Calculated properties

Formula	Symmetry	Case	Theory	Volume [Å³ per atom]
intermetallic RuNi₂Al₃	P3̄m1	+1.5% (112̄0) biaxial strain	HSEsol	12
Zr2AgAu2	P4/mbm	-	DFT (r2SCAN)	20